Ba2Zn2P2O (#12); r2SCAN; average Ba Bader charge: 1.42 e; average Zn Bader charge: 0.69 e; average P Bader charge: -1.41 e; average O Bader charge: -1.39 e
C10H12FNO3 (P21); r2SCAN+rVV10; average C Bader charge: 0.29 e; average H Bader charge: 0.22 e; average O Bader charge: -1.25 e; average N Bader charge: -1.16 e; average F Bader charge: -0.69 e
Cu2FeIrO4 (#164); r2SCAN+U; average Cu Bader charge: 0.60 e; average Fe Bader charge: 1.91 e; average Ir Bader charge: 1.43 e; average O Bader charge: -1.14 e
TaCoSi (#62); r2SCAN; average Ta Bader charge: 1.26 e; average Co Bader charge: -0.67 e; average Si Bader charge: -0.59 e
InTa3Se6 (#193); r2SCAN+rVV10; average In Bader charge: 0.75 e; average Ta Bader charge: 1.57 e; average Se Bader charge: -0.91 e
K3Ag2O4 (#63); r2SCAN; average K Bader charge: 0.83 e; average Ag Bader charge: 0.89 e; average O Bader charge: -1.07 e
TaPd4In (C2/m); r2SCAN; average Ta Bader charge: 1.43 e; average Pd Bader charge: -0.53 e; average In Bader charge: 0.69 e
Sr4PdCu3 (#25); r2SCAN; average Sr Bader charge: 1.24 e; average Pd Bader charge: -1.55 e; average Cu Bader charge: -1.14 e
SrCa2Ti2O7 (#136); r2SCAN; average Sr Bader charge: 1.62 e; average Ca Bader charge: 1.59 e; average Ti Bader charge: 2.33 e; average O Bader charge: -1.35 e
Y2MgCoC (#123); r2SCAN; average Y Bader charge: 1.39 e; average Mg Bader charge: -0.47 e; average Co Bader charge: -0.63 e; average C Bader charge: -1.68 e
CaMgPt2Si2 (#164); r2SCAN; average Ca Bader charge: 1.46 e; average Mg Bader charge: 1.65 e; average Pt Bader charge: -1.94 e; average Si Bader charge: 0.39 e
LaRhCuSn2 (#11); r2SCAN; average La Bader charge: 1.57 e; average Rh Bader charge: -1.16 e; average Cu Bader charge: -0.37 e; average Sn Bader charge: -0.02 e
YScNi2Zn (#44); r2SCAN; average Y Bader charge: 1.51 e; average Sc Bader charge: 1.47 e; average Ni Bader charge: -1.21 e; average Zn Bader charge: -0.57 e
ScPdGa4 (Cmcm); r2SCAN; average Sc Bader charge: 1.54 e; average Pd Bader charge: -1.14 e; average Ga Bader charge: -0.10 e
Y2CuSn2 (#12); r2SCAN; average Y Bader charge: 1.56 e; average Cu Bader charge: -0.63 e; average Sn Bader charge: -1.24 e
Bi14PdBr16 (#2); r2SCAN+rVV10; average Bi Bader charge: 0.70 e; average Pd Bader charge: -0.62 e; average Br Bader charge: -0.57 e